Computed values

At the DFT (PBEsol) level, tetragonal Y2PSb (space group No. 123) shows an atomic volume of 25.4 Å3/atom.
At the HISS level, trigonal MgZn3Se3Te (11-20) (space group No. 156) (8.2 Å thick layer) shows an E_vac − E_CBM of 3.21 eV.
At the r²SCAN+rVV10 level, monoclinic LiSrPuSe3 (space group No. 11) shows a magnitude of m_s(Pu) with SOC of 4.62 Bohr magnetons and a net spin magnetisation including spin-orbit coupling of 4.84 μB per formula unit.
According to DFT (PBEsol), tetragonal ZrMo5C6 (space group No. 123) has a lowest optical phonon frequency at Γ (imaginary shown as negative) of 72.43 cm^-1.
At the MACE-MPA-0 (machine-learned potential) level, cubic Sc4TiTe3 (space group No. 221) (remark: without LO-TO splitting) shows an ω_max(Γ) of 217 cm^-1.
According to DFT (r2SCAN), L21 Cu2HfAl (100) (terminated by a half-occupied layer of Cu over HfAl) has an electron work function of 4.40 eV.
At the DFT (r2SCAN) level, tetragonal SrPdAuAl2 (space group No. 129) shows an unscreened Drude plasma energy of 5.11 eV, a lowest bare plasma energy over all polarisations of 4.23 eV, a position of the lowest plasmon resonance of 11.49 eV, a plasmonic quality factor −ε_1/ε_2 at 633 nm of 1.2, a solar absorptance of an opaque sample of 25 % and a T_vis of a 10 nm film of 35 %.
At the r²SCAN with HSE06 band edges level, TiRh3 on Si(001) (remark: this method failed its lab check) shows a φ_Bn of 0.73 eV and a φ_Bp of 0.39 eV.
According to r²SCAN with HSE06 band edges, a N-on-As substitution in monoclinic Ti2Ir2BiAs (space group No. 6) (1a site at (0.99, 0, 0.51)) (remark: further charges may be stable) has a PL band width W(300 K) for hole capture by the -3 state of 0.17 eV.
According to DFT (r2SCAN), MgNi2O3 (space group Immm) has a largest atomic spin magnetic moment of 1.676 Bohr magnetons.
According to DFT (r2SCAN), tetragonal CaRh2GaSn (space group No. 129) has a magnitude of e²qQ/h at the Ga site of 5.84 MHz, a max. NQR freq. (Ga) of 2.92 MHz, a V_zz at the Sn nucleus of -7.53 ×10²¹ V/m² and a η of the EFG at Sn of 0.00.
At the DFT (r2SCAN) level, PbZr3O4F6 (space group Fm-3m) (at 600 K) shows a cutoff frequency for 50% of the phonon heat transport in 100 nm grains of 114 cm^-1 and a cutoff frequency for 90% of the phonon heat transport in 100 nm grains of 300 cm^-1.
According to PET-OMAD-S (machine-learned potential), GaAl2B2Sb5 (space group R3m) (R3m order with 30% unlike pairs) has an energy difference ΔE with respect to the R3m arrangement having 20% dissimilar-atom pairs of 2.025 meV/atom.
According to DFT (r2SCAN), orthorhombic CaNb2S4 (space group No. 57) has a first-neighbor distance r(Nb–S) of 2.46 Å and a first-neighbor distance r(Ca–S) of 2.72 Å.
At the DFT (r2SCAN) level, rhombohedral CaLa2Y4 (space group No. 166) shows a theoretical density of 4.44 g cm⁻³.
At the r²SCAN+rVV10 level, triclinic C8H20S2Si2 (space group No. 2) shows a Pugh ratio (K/G) of 2.30, a speed of longitudinal sound waves of 3.37 km s⁻¹, a v_t of 1.77 km s⁻¹, a mean sound velocity v_m of 1.98 km s⁻¹, a Debye temperature T_D of 274 K and a theoretical minimum κ_L of 0.83 W/mK.
According to DFT (r2SCAN), ZrZn11Al (space group C2/m) has a rigidity modulus of 63.4 GPa, a Young's modulus E of 158 GPa, a negative ratio of transverse to axial strain of 0.25, a theoretical density of 7.26 g cm⁻³, a bulk modulus of 104 GPa and a universal anisotropy index A^U of 0.29.
According to DFT (r2SCAN), orthorhombic Ce3Pt3InSn2 (space group No. 38) has a V_zz at the In nucleus of 4.38 ×10²¹ V/m², a magnitude of e²qQ/h at the In site of 81.7 MHz, a max. NQR freq. (In) of 13.6 MHz, a V_zz at the Sn nucleus of 9.37 ×10²¹ V/m² and a η of the EFG at Sn of 0.45.
According to DFT (r2SCAN), tetragonal SrAu2O2 (space group No. 141) has an energy above the convex hull of 158 meV/atom, a cohesive energy of 4.10 eV atom⁻¹, a theoretical density of 9.73 g cm⁻³ and a formation enthalpy with spin-orbit coupling of -1.223 eV atom⁻¹.
According to DFT (r2SCAN), CaMg8Ni4 (space group I4/mmm) has a V_zz at the Ca nucleus of 0.99 ×10²¹ V/m², a η of the EFG at Ca of 0.00, a magnitude of e²qQ/h at the Ca site of 0.973 MHz, a max. NQR freq. (Ca) of 0.208 MHz, a V_zz at the Ni nucleus of -3.69 ×10²¹ V/m² and a η of the EFG at Ni of 0.08.
According to DFT (r2SCAN), melilite-type Dy2Be2GeO7 has a total (electronic + ionic) dielectric constant of 12.0.
At the DFT (r2SCAN) level, La2MgPt3Al4 (space group P-4m2) shows a hyperbolic bandwidth of 0.00 eV and a mean imaginary part of the interband dielectric function from 800 to 2500 nm of 37.
At the r²SCAN with HSE06 band edges level, Ni vacancy in Ni2Sc2O7 (space group Fd-3m) shows a ZPL (h⁺ capture at q = 0) of 1.01 eV, a structural relaxation energy after a defect of charge 0 captures a hole of 0.28 eV, an average phonon energy ⟨ħω⟩ for hole trapping at a defect of charge 0 of 37 meV, a HR factor S, lower limit (h⁺ capture, charge state 0) of 7.5, a classical activation barrier to radiationless hole capture at a centre of charge 0 of 0.47 eV and a peak photon energy emitted if hole capture by the 0 charge state is radiative of 0.73 eV.
According to SOGGA, Ba4PtAu (space group C2/m) has an atomic volume of 44.2 Å3/atom.